| formula | space group | functional | remark | result |
|---|---|---|---|---|
| Ca5Ga2N4 | Cmce | r2SCAN | - | median-to-maximum ratio of the plasma frequencies along the three principal axes 0.20; imaginary part of the interband dielectric function averaged over 800–2500 nm 1.0; average 700–1350 nm optical absorption per particle volume for a small spherical nanoparticle in water 9.5 μm² per μm³; average 400–700 nm optical absorption per particle volume for a small spherical nanoparticle in water 7.7 μm² per μm³ |
| HfAuAl | R3m, No. 160 | r2SCAN | - | theoretical density 11.57 g/cm3; ΔE vs. competing phases 38 meV/atom; crystal binding energy relative to isolated atoms 5.04 eV/atom; DOS at E<sub>F</sub> 0.12 per eV per atom |
| Ca(ClO<sub>2</sub>)<sub>2</sub> | C2/m, No. 12 | HSE06 | - | calculated smallest direct gap 4.17 eV |
| 4H-SiC, doped with 10^18 cm⁻³ Al, grown at 1600 °C with anion share 1 | - | HSE06 defect energies with PBEsol corrections in mass action | in holes, at the solubility limit | log10 of the doping limit in cm⁻³ 18.28 |
| NaCl-type MgSe | - | PBE | - | cell volume per atom 21 Å^3/atom |
| ScZr<sub>2</sub>Po<sub>4</sub>Te<sub>2</sub> | P2/m, No. 10 | r2SCAN+rVV10 | - | net spin moment 0.0 μ_B/atom |
| ScSI | P3m1 | r2SCAN+D4 | - | theoretical density 4.01 g/cm3; ΔE vs. competing phases 76 meV/atom |
| Na₂MnH₂O | P2₁/c | r2SCAN | - | transport spin polarization for the optimal current direction 0.0 %; largest altermagnetic band splitting 0.00 eV; average AM spin splitting 0.000 eV; energy of the lowest non-altermagnetic order relative to the lowest altermagnetic order -133.9 meV per magnetic atom |